Computed values

r2SCAN meta-GGA gives Nb2ZrSb (space group Cmcm, No. 63) a DOS at EF with SOC of 0.60 per eV per atom.
r2SCAN+rVV10 gives BiSnAu2 (space group R3m, No. 160) a DOS at EF with SOC of 0.44 per eV per atom.
r2SCAN meta-GGA gives Ni2PtCu2Ga2 (space group C2/m) a DOS at EF with SOC of 0.47 per eV per atom.
r2SCAN+rVV10 gives Cr4GeTe8 (space group F-43m, No. 216) a DOS at EF with SOC of 0.20 per eV per atom.
r2SCAN meta-GGA predicts that Th3YP4 (space group Pm-3m, No. 221) has a DOS at EF with SOC of 0.45 per eV per atom.
r2SCAN meta-GGA predicts that Pt8Ge (space group I4/mmm, No. 139) has a DOS at EF with SOC of 1.00 per eV per atom.
r2SCAN meta-GGA gives ZrPdPtZn (space group F-43m) a DOS at EF with SOC of 0.54 per eV per atom.
r2SCAN meta-GGA predicts that LaYbS3 (space group Cmcm) has a DOS at EF with SOC of 0.23 per eV per atom.